Calculations on Li₂As in Fm3̄m with GGA-PBEsol yield a clean-limit London penetration depth of 63 nm, a ξ_clean of 48 nm, a superconducting gap anisotropy on the Fermi surface of 24 % and a thermodynamic critical magnetic field at 0 K of 77 mT.